Calculated properties

Ca2Zn4GaAl3 (P-4m2) by DFT (r2SCAN) => volume 19.1 Å3/atom
lanthanum oxybromide (P4/nmm, no. 129) by DFT (r2SCAN) => average energy of the polar longitudinal-optic modes 40 meV
HfRu₂Sc₂ (Cmmm, no. 65) by DFT (r2SCAN) => unscreened intraband plasma energy 3.89 eV, lowest bare plasma energy over all polarisations 3.31 eV, lowest volume plasmon energy Ep 11.95 eV, solar absorptance of an opaque sample 48 %, daylight transmittance of a 10 nm film 26 %, width of the hyperbolic region 0.04 eV
FeRu3O6 (Cmmm) by r²SCAN+U => total magnetic moment per atom 0.17 μB per atom
CrPS₃Se (C2/m, no. 12) by r²SCAN+rVV10 and PBEsol+U => static dielectric constant κ 9.6
Rb2ZrCl2Br4 (C2/m), +2% uniaxial strain along [010], other dimensions held by DFT (r2SCAN) (remark: without LO-TO splitting) => maximum zone-center phonon frequency (no LO-TO splitting) 305 cm-1
bismuthyl nitrate (Aem2, no. 39) by r²SCAN+rVV10 (remark: without LO-TO splitting) => maximum zone-center phonon frequency (no LO-TO splitting) 1627 cm-1
zinc gallium selenide (P4̄2m, no. 111) by DFT (r2SCAN) => square root of the per-axis mean-square displacement (MSD) of Zn at 298 K 0.111 Å, square root of the per-axis mean-square displacement (MSD) of Ga at 298 K 0.100 Å, square root of the per-axis mean-square displacement (MSD) of Se at 298 K 0.099 Å
monoclinic sodium antimony disulfide, Na-on-Sb antisite defect by r²SCAN with HSE06 band edges (remark: further charges may be stable) => trap level Et − Ev (0/2−) 0.13 eV, trap depth Ec − Et (0/2−) 1.45 eV
Al₃Au₆Ca₂ (R3̄c, no. 167) by DFT (r2SCAN) => ε2 at 0.5 eV excluding the intraband (Drude) term 94, ε2 at 0.75 eV excluding the intraband (Drude) term 53, ε2 at 1 eV excluding the intraband (Drude) term 41, ε2 at 1.25 eV excluding the intraband (Drude) term 37, ε2 at 1.5 eV excluding the intraband (Drude) term 25, ε2 at 2 eV excluding the intraband (Drude) term 15
Na2CaNiF6 (P21/c) by r²SCAN+U => E above hull 42 meV atom⁻¹, theoretical density 3.39 g cm⁻³
MgO₆Sr₅ (C2/m, no. 12), +1% equibiaxial strain in (100) by DFT (r2SCAN) => calculated E_gap 3.93 eV